Al<sub>2</sub>In<sub>4</sub>N<sub>5</sub>P [P3m1, #156] was studied in DFT (PBEsol), where its formation enthalpy equals -0.25 eV/atom.